Calculated properties

When LaZr3N5 (space group #146) is calculated with r2SCAN meta-GGA, the unit cell volume (hexagonal axes) is 1058 Å³, the number of formula units Z is 9 and the volume per atom is 13.06 Å³. When IrRu (space group #59) is calculated with BEEF-vdW, the unit cell volume (4 atoms) is 57.09 Å³ and the volume per atom is 14.27 Å³. When Sc10Bi3Sb5Te2 (space group #38) is calculated with DFT (PBEsol), the unit cell volume is 999.9 Å³ and the number of atoms in the cell is 40. When ZrTiO4 (space group #51) is calculated with r2SCAN+rVV10, the unit cell volume (12 atoms) is 153.4 Å³ and the volume per atom is 12.79 Å³.